DFT results

Calculations on HfMnSb (P4/nmm) with MACE-MPA-0 (machine-learned potential) yield a formation energy of -0.32 eV per atom. With r²SCAN, we obtain for La₄SnCBi (Cmcm) a formation energy of -0.77 eV per atom.